crystal  space group  theory  result
Ca1 I1 O6 Tl1  P-31c  r²SCAN  occupation n_6s per Tl atom 0.8; centre of gravity of the occupied Tl 6s states with respect to the top of the valence band -5.38 eV; occupation n_6p per Tl atom 0.7; centre of gravity of the occupied Tl 6p states with respect to the top of the valence band -3.19 eV; occupation n_5p per I atom 1.4; centre of gravity of the occupied I 5p states with respect to the top of the valence band -5.73 eV
Ga1 Sc1 Zn1 Zr1  F-43m  r²SCAN  occupation n_3d per Sc atom 2.0; normalized first moment of the occupied Sc 3d projected density of states about E_F -1.69 eV; occupation n_4d per Zr atom 3.4; normalized first moment of the occupied Zr 4d projected density of states about E_F -1.95 eV; occupation n_3d per Zn atom 9.9; normalized first moment of the occupied Zn 3d projected density of states about E_F -7.53 eV
B3 Mg1 Pt6  Cm  r²SCAN  occupation n_5d per Pt atom 8.9; normalized first moment of the occupied Pt 5d projected density of states about E_F -4.07 eV; occupation n_2p per B atom 2.5; normalized first moment of the occupied B 2p projected density of states about E_F -5.38 eV
krauskopfite (BaSi2O4(OH)2·2H2O)  -  r²SCAN  occupation n_2p per O atom 5.1; centre of gravity of the occupied O 2p states with respect to the top of the valence band -2.60 eV
Br2 Cl1 U1  Cmcm  r2SCAN+rVV10  occupation n_6d per U atom 1.7; occupation n_5f per U atom 3.2; centre of gravity of the occupied U 5f states with respect to the top of the valence band -0.44 eV; occupation n_4p per Br atom 5.2; centre of gravity of the occupied Br 4p states with respect to the top of the valence band -4.35 eV; occupation n_3p per Cl atom 5.3
Au1 Cl8 Tl5  I-4  r2SCAN+rVV10  occupation n_6s per Tl atom 1.9; centre of gravity of the occupied Tl 6s states with respect to the top of the valence band -3.33 eV; occupation n_6p per Tl atom 0.8; occupation n_5d per Au atom 9.0; centre of gravity of the occupied Au 5d states with respect to the top of the valence band -4.90 eV; occupation n_3p per Cl atom 5.4
L1₁-ordered PtCu  -  r²SCAN  occupation n_5d per Pt atom 9.1; normalized first moment of the occupied Pt 5d projected density of states about E_F -3.49 eV; occupation n_3d per Cu atom 9.8; normalized first moment of the occupied Cu 3d projected density of states about E_F -2.35 eV
monoclinic double perovskite Sr2CrSbO6  C2/m  r2SCAN+U  occupation n_3d per Cr atom 4.1; centre of gravity of the occupied Cr 3d states with respect to the top of the valence band -2.30 eV; occupation n_5s per Sb atom 0.6; centre of gravity of the occupied Sb 5s states with respect to the top of the valence band -8.68 eV; occupation n_5p per Sb atom 1.0; centre of gravity of the occupied Sb 5p states with respect to the top of the valence band -5.49 eV
Ni5 Si2 Zr1  Immm  r²SCAN  occupation n_4d per Zr atom 3.1; normalized first moment of the occupied Zr 4d projected density of states about E_F -2.84 eV; occupation n_3d per Ni atom 8.9; normalized first moment of the occupied Ni 3d projected density of states about E_F -2.42 eV; occupation n_3p per Si atom 3.1; normalized first moment of the occupied Si 3p projected density of states about E_F -4.61 eV
Hf3 Sc1 Zr3  P6_3/m  r²SCAN  occupation n_3d per Sc atom 1.8; normalized first moment of the occupied Sc 3d projected density of states about E_F -1.24 eV; occupation n_5d per Hf atom 3.0; normalized first moment of the occupied Hf 5d projected density of states about E_F -1.57 eV; occupation n_4d per Zr atom 3.1; normalized first moment of the occupied Zr 4d projected density of states about E_F -1.39 eV
Ba3Pd2Ga3  Cmcm  r²SCAN  occupation n_4p per Ga atom 2.5; normalized first moment of the occupied Ga 4p projected density of states about E_F -1.83 eV
Au1 Ba7 Pd4  Cm  r²SCAN  occupation n_5p per Ba atom 6.0; normalized first moment of the occupied Ba 5p projected density of states about E_F -14.18 eV; occupation n_4d per Pd atom 9.7; normalized first moment of the occupied Pd 4d projected density of states about E_F -2.69 eV; occupation n_5d per Au atom 9.8; normalized first moment of the occupied Au 5d projected density of states about E_F -4.85 eV
Ag3 As1 Mo3 O13  P-1  r²SCAN  occupation n_4p per As atom 1.2; centre of gravity of the occupied As 4p states with respect to the top of the valence band -5.76 eV; occupation n_2p per O atom 4.8; centre of gravity of the occupied O 2p states with respect to the top of the valence band -3.65 eV
Al3 In2 La3 Rh1  P-62m  r²SCAN  occupation n_5s per In atom 1.1; normalized first moment of the occupied In 5s projected density of states about E_F -5.47 eV; occupation n_5p per In atom 2.1; normalized first moment of the occupied In 5p projected density of states about E_F -1.69 eV; occupation n_3p per Al atom 2.1; normalized first moment of the occupied Al 3p projected density of states about E_F -2.63 eV
Hf1 Mo1 Pt1 Ti1  F-43m  r²SCAN  occupation n_5d per Hf atom 3.0; normalized first moment of the occupied Hf 5d projected density of states about E_F -2.89 eV; occupation n_3d per Ti atom 2.7; normalized first moment of the occupied Ti 3d projected density of states about E_F -2.13 eV; occupation n_4d per Mo atom 5.6; normalized first moment of the occupied Mo 4d projected density of states about E_F -1.80 eV
B1 Ni6 Si1 Y2  R-3m  r²SCAN  occupation n_4d per Y atom 2.1; normalized first moment of the occupied Y 4d projected density of states about E_F -2.73 eV; occupation n_3d per Ni atom 8.9; normalized first moment of the occupied Ni 3d projected density of states about E_F -2.21 eV; occupation n_3p per Si atom 3.2; normalized first moment of the occupied Si 3p projected density of states about E_F -3.95 eV
Cl6 I5 Sb1  P-1  r2SCAN+rVV10  occupation n_5s per Sb atom 1.3; centre of gravity of the occupied Sb 5s states with respect to the top of the valence band -11.19 eV; occupation n_5p per Sb atom 2.2; occupation n_5p per I atom 4.9; centre of gravity of the occupied I 5p states with respect to the top of the valence band -1.96 eV; occupation n_3p per Cl atom 5.4
Al2 La1 Ni2  Fddd  r²SCAN  occupation n_5d per La atom 2.3; normalized first moment of the occupied La 5d projected density of states about E_F -2.48 eV; occupation n_4f per La atom 0.2; normalized first moment of the occupied La 4f projected density of states about E_F -1.86 eV; occupation n_3d per Ni atom 8.9; normalized first moment of the occupied Ni 3d projected density of states about E_F -2.02 eV
Hf4 N3  C2/m  r²SCAN  occupation n_5d per Hf atom 2.6; normalized first moment of the occupied Hf 5d projected density of states about E_F -3.35 eV; occupation n_2p per N atom 4.1; normalized first moment of the occupied N 2p projected density of states about E_F -5.42 eV
Ag2 La3 N1  Cmmm  r²SCAN  occupation n_5d per La atom 2.0; normalized first moment of the occupied La 5d projected density of states about E_F -1.85 eV; occupation n_4f per La atom 0.2; normalized first moment of the occupied La 4f projected density of states about E_F -1.96 eV; occupation n_4d per Ag atom 9.7; normalized first moment of the occupied Ag 4d projected density of states about E_F -5.19 eV
In1 K3 Pb8 Rb2  R-3m  r²SCAN  occupation n_4p per Rb atom 6.0; centre of gravity of the occupied Rb 4p states with respect to the top of the valence band -12.77 eV; occupation n_3p per K atom 6.0; centre of gravity of the occupied K 3p states with respect to the top of the valence band -15.82 eV; occupation n_5s per In atom 1.2; centre of gravity of the occupied In 5s states with respect to the top of the valence band -5.40 eV
C13H11ClN2O2  P-1  r2SCAN+rVV10  occupation n_2p per N atom 2.6; centre of gravity of the occupied N 2p states with respect to the top of the valence band -7.35 eV; occupation n_3p per Cl atom 5.7; centre of gravity of the occupied Cl 3p states with respect to the top of the valence band -0.45 eV
C15H10Cl3HgN3O  P-1  r2SCAN+rVV10  occupation n_2p per N atom 3.4; centre of gravity of the occupied N 2p states with respect to the top of the valence band -5.16 eV; occupation n_1s per H atom 0.7; centre of gravity of the occupied H 1s states with respect to the top of the valence band -6.33 eV; occupation n_3p per Cl atom 5.4; centre of gravity of the occupied Cl 3p states with respect to the top of the valence band -2.80 eV
Sr1 Y4 Zn5  P4/mmm  r²SCAN  occupation n_4d per Y atom 2.5; normalized first moment of the occupied Y 4d projected density of states about E_F -1.70 eV; occupation n_3d per Zn atom 9.9; normalized first moment of the occupied Zn 3d projected density of states about E_F -7.19 eV
Cu1 In6 Rh5  P2/m  r²SCAN  occupation n_5p per In atom 2.1; normalized first moment of the occupied In 5p projected density of states about E_F -4.18 eV
Na2UO2(BO3)  Cmcm  r2SCAN+U  occupation n_6d per U atom 1.7; centre of gravity of the occupied U 6d states with respect to the top of the valence band -4.63 eV; occupation n_5f per U atom 2.7; centre of gravity of the occupied U 5f states with respect to the top of the valence band -1.71 eV; occupation n_2p per B atom 1.1; centre of gravity of the occupied B 2p states with respect to the top of the valence band -5.95 eV
Ca2 O18 Ru7  P-1  r²SCAN  occupation n_4d per Ru atom 5.7; centre of gravity of the occupied Ru 4d states with respect to the top of the valence band -4.14 eV; occupation n_2p per O atom 4.8; centre of gravity of the occupied O 2p states with respect to the top of the valence band -4.33 eV
SrV6O11  P21/m  r2SCAN+U  occupation n_3d per V atom 3.1; centre of gravity of the occupied V 3d states with respect to the top of the valence band -3.25 eV; occupation n_2p per O atom 5.0; centre of gravity of the occupied O 2p states with respect to the top of the valence band -4.74 eV
C18H20N4NiO6  P-1  r2SCAN+rVV10  occupation n_2p per C atom 2.7; centre of gravity of the occupied C 2p states with respect to the top of the valence band -5.47 eV; occupation n_2p per O atom 4.8; centre of gravity of the occupied O 2p states with respect to the top of the valence band -4.49 eV
In2WO6  Pnnm  r²SCAN  occupation n_2p per O atom 4.9; centre of gravity of the occupied O 2p states with respect to the top of the valence band -2.05 eV
BaMg2Cu  Cmcm  r²SCAN  occupation n_5p per Ba atom 6.0; normalized first moment of the occupied Ba 5p projected density of states about E_F -14.03 eV; occupation n_3d per Cu atom 9.9; normalized first moment of the occupied Cu 3d projected density of states about E_F -2.96 eV
C28H28CuN14  P-1  r2SCAN+rVV10  occupation n_1s per H atom 0.7; centre of gravity of the occupied H 1s states with respect to the top of the valence band -7.03 eV